Ba3Cu2Ge4 in C2/m; DFT (r2SCAN); DOS at the Fermi level 0.65 per eV per atom
Ga$_7$Ag$_5$ in C2/m; DFT (r2SCAN); DOS at the Fermi level 0.31 per eV per atom
PdPt2Be3 in P-3m1; DFT (r2SCAN); DOS at the Fermi level 0.41 per eV per atom
Ag2InGa3 in R-3m; DFT (r2SCAN); DOS at the Fermi level 0.32 per eV per atom
BiTi$_2$Zr in Cmcm; DFT (r2SCAN); DOS at the Fermi level 0.50 per eV per atom
L12 MnZn3 in Pm-3m; DFT (r2SCAN); DOS at the Fermi level 0.37 per eV per atom
Ni$_2$Sc$_2$Ca in P4/mbm; DFT (r2SCAN); DOS at the Fermi level 0.75 per eV per atom
Mo$_6$V$_3$Ta in P-1; DFT (r2SCAN); DOS at the Fermi level 0.60 per eV per atom
HfTi2SnC in P4/mmm; DFT (r2SCAN); DOS at the Fermi level 0.38 per eV per atom
Ba$_6$Sb$_2$PSe in P2$_1$/c; r2SCAN+rVV10; DOS at the Fermi level 0.33 per eV per atom
ScTiRu2 in P4/mmm; DFT (r2SCAN); DOS at the Fermi level 0.43 per eV per atom
Al$_2$CuPd$_4$Y in R-3m; DFT (r2SCAN); DOS at the Fermi level 0.49 per eV per atom
PtPdZr$_6$ in I4/mmm; DFT (r2SCAN); DOS at the Fermi level 0.72 per eV per atom
Ga$_2$In$_4$Ca in P4/nbm; DFT (r2SCAN); DOS at the Fermi level 0.29 per eV per atom
SnIn$_2$AuBa in I4mm; DFT (r2SCAN); DOS at the Fermi level 0.33 per eV per atom
La$_3$CaAs$_4$ in Pm-3m; r2SCAN+rVV10; DOS at the Fermi level 0.65 per eV per atom
Bi$_4$Pd$_4$La in I4/m; r2SCAN+rVV10; DOS at the Fermi level 0.49 per eV per atom
Y4PS2 in C2/m; DFT (r2SCAN); DOS at the Fermi level 0.44 per eV per atom
Mn2NiRhN in P4/mmm; DFT (r2SCAN); DOS at the Fermi level 0.44 per eV per atom
PdSn4P2 in P2/m; r2SCAN+rVV10; DOS at the Fermi level 0.25 per eV per atom
GaTcTi$_2$ in P4/mmm; DFT (r2SCAN); DOS at the Fermi level 0.33 per eV per atom
AlZr$_2$Si in P2$_1$/m; DFT (r2SCAN); DOS at the Fermi level 0.46 per eV per atom
In$_3$AuIr in P2; DFT (r2SCAN); DOS at the Fermi level 0.33 per eV per atom
Mg3Au2Ga3 in Cmcm; DFT (r2SCAN); DOS at the Fermi level 0.30 per eV per atom